Calculated properties

Within PBEsol, wurtzite-stannite Cu2CdGeS4 in Pmn21 is found to have a cell volume of 309.9 Å³ and a number of formula units Z of 2.

Within r2SCAN, monoclinic Nd₂ZnPtO₆ in P2₁/c is found to have a cell volume V (Z = 2) of 246.4 Å³ and a volume per atom of 12.32 Å³.